Simulation summary

Calculations on holes in InCuTeS in R3m with HSE06 + spin-orbit coupling yield a maximum PF/τ at 300 K of 3.0 ×10¹⁰ W/(m K² s), a maximum PF/τ at 600 K of 6.3 ×10¹⁰ W/(m K² s) and a maximum PF/τ at 900 K of 8.2 ×10¹⁰ W/(m K² s). In experiments on unstrained CdS (wurtzite, zincblende), the static permittivity is 8.9 (300 K). With DFT (r2SCAN), we obtain for zinc-blende cadmium sulfide (+6.75% shear strain between [001] and [110]) a static ε<sub>r</sub> of 9.2. With r²SCAN+rVV10, we obtain for C<sub>10</sub>H<sub>11</sub>AuIN<sub>3</sub> in P-1 a volume of 11.0 Å^3/atom. Calculations on Al2SiTe in I-42d with r²SCANh yield a magnetization M of 0.00 μB/atom. With hybrid DFT (HSE06), we obtain for Na replacing Sr in SnSr<sub>2</sub> in Pnma (site 4c at 0.15 0.25 0.57) a (0/-1) CTL above the VBM of 0.01 eV and a (0/-1) CTL below the CBM of 0.58 eV. With r²SCAN + spin-orbit coupling, we obtain for holes in Ba<sub>2</sub>Sc<sub>2</sub>B<sub>4</sub>O<sub>11</sub> in C2/c a thermoelectric power at 900 K and a carrier density of 1e+18 cm⁻³ of 767 uV/K, a thermoelectric power at 900 K and a carrier density of 1e+19 cm⁻³ of 569 uV/K, a thermoelectric power at 900 K and a carrier density of 1e+20 cm⁻³ of 370 uV/K and a thermoelectric power at 900 K and a carrier density of 1e+21 cm⁻³ of 170 uV/K. With r²SCAN+rVV10, we obtain for BiIn<sub>2</sub>Se in I4<sub>1</sub>/amd an E<sub>F</sub>-referenced center of mass of the occupied Bi 6p partial DOS of -2.80 eV, a number of 4p electrons per selenium atom in filled states of 4.5 and an E<sub>F</sub>-referenced center of mass of the occupied Se 4p partial DOS of -3.34 eV. Calculations on a (100) thin film of rhodium monoarsenide (about 11 Å thick) with DFT (PBEsol) yield a lattice constant a of 3.609 Å, a unit-cell parameter b of 6.057 Å, an average nearest-neighbor distance of 2.422 Å and a thickness excluding van der Waals radii of 10.43 Å. In the lab, Sr2SiO4 (P21/c) shows a formation enthalpy of -2329 kJ/mol (monoclinic). Calculations on beta-strontium orthosilicate in P2<sub>1</sub>/c with r²SCAN+rVV10 yield a ΔE<sub>f</sub> of -3.36 eV/atom. With r²SCAN+rVV10, we obtain for Gd<sub>2</sub>BiO<sub>2</sub>(001) on LiF(100) (remark: this method failed a lab check: work of separation) a work of separation of 0.222 J m⁻². With r²SCAN+rVV10, we obtain for bismuth triiodide in P-31m a number of 6s electrons per bismuth atom in filled states of 2.0, an occupied Bi 6s band center relative to the valence band maximum of -10.00 eV, a number of 6p electrons per bismuth atom in filled states of 2.3, a number of 5p electrons per iodine atom in filled states of 5.2 and an occupied I 5p band center relative to the valence band maximum of -1.28 eV. With hybrid DFT (HSE06), we obtain for KTl2AgF8 in Pmmm a calculated direct band gap of 1.77 eV, a calculated E<sub>g</sub>^SOC of 1.65 eV and a calculated minimum direct band gap with spin-orbit coupling of 1.65 eV. Calculations on a Ca<sub>5</sub>Ge<sub>3</sub> contact on Si(001) with r²SCAN with HSE06 band edges yield an n-type Schottky barrier of 0.646 eV and a p-type Schottky barrier of 0.473 eV. With r²SCAN with HSE06 band edges, we obtain for Mg replacing Na in Na<sub>2</sub>LuMoO<sub>8</sub>P in Ibca (in the growth that favours it most) (remark: further charges may be stable) a defect formation energy at mid-gap of -0.04 eV. With RPA@r²SCAN, we obtain for NbHf<sub>2</sub>B<sub>6</sub> in P6/mmm a ΔE<sub>f</sub> of -0.92 eV/atom. Calculations on the monolayer HfSe<sub>2</sub>/TaS<sub>2</sub> interface with r²SCAN+rVV10 yield a rigid work of separation of 0.267 J m⁻², a vertical distance between the monolayer and the surface of 3.33 Å, a contact work function of 6.12 eV and a sheet-induced vacuum level shift of -0.245 eV. With DFT (r2SCAN), we obtain for YPd3Si in P4mm a CIE L* of 79, a color coordinate a* of 1, a b* value of 5 and a C* value in CIELAB color space of 5. With DFT (r2SCAN), we obtain for Y2GeWO8 in I-4 a ΔE<sub>f</sub> of -2.97 eV/atom. Calculations on NiP<sub>3</sub>O<sub>9</sub> in P-1 with r²SCAN+U yield an electric field gradient V<sub>zz</sub> at Ni of 1.21 ×10²¹ V/m², a Ni quadrupolar asymmetry parameter η<sub>Q</sub> of 0.25, a magnitude of the Ni quadrupole coupling constant of 4.74 MHz and a highest Ni NQR frequency of 2.40 MHz. With r²SCAN+rVV10 shifted to the HSE06 gap, we obtain for ordered Rb<sub>0.5</sub>K<sub>0.5</sub>LiSe in P4mm a direct-transition absorption onset at α = 1 × 10⁴ cm⁻¹ of 3.53 eV, a calculated onset energy in excess of the band gap E<sub>g</sub> of 0.09 eV, a direct-transition absorption onset at α = 10 × 10⁴ cm⁻¹ of 4.29 eV, an α<sub>direct</sub> at λ = 589 nm of 0.00 per μm and a η<sub>max</sub> of an ideal 0.5 μm thick solar cell (direct transitions only) of 1.1 %. Calculations on Sc3NbNi8 in R3m with DFT (r2SCAN) yield a Fermi-level density of states of 0.83 per eV per atom. With hybrid DFT (HSE06), we obtain for AlMnSm<sub>3</sub>S<sub>7</sub> in P6<sub>3</sub> (remark: 4f levels left out) a calculated direct band gap of 2.96 eV. With r²SCAN shifted to the HSE06 gap, we obtain for BaCu2S2 in Fddd a calculated onset energy in excess of the band gap E<sub>g</sub> of 0.11 eV, a direct-transition absorption onset at α = 10 × 10⁴ cm⁻¹ of 2.63 eV, an α<sub>direct</sub> at λ = 589 nm of 0.36 per μm and a η<sub>max</sub> of an ideal 0.5 μm thick solar cell (direct transitions only) of 18.7 %. With r²SCAN + spin-orbit coupling, we obtain for holes in AuLaSrO<sub>3</sub> in Cmcm a thermoelectric power at 300 K and a carrier density of 1e+18 cm⁻³ of 659 uV/K, a thermoelectric power at 300 K and a carrier density of 1e+19 cm⁻³ of 461 uV/K, a thermoelectric power at 300 K and a carrier density of 1e+20 cm⁻³ of 270 uV/K and a thermoelectric power at 300 K and a carrier density of 1e+21 cm⁻³ of 110 uV/K.